rhombohedral magnesium germanium nitride [R3m, no. 160] (-1.2% biaxial strain in the (0001) plane) was studied in DFT-PBE, where its V/N equals 12.2 Å3/atom.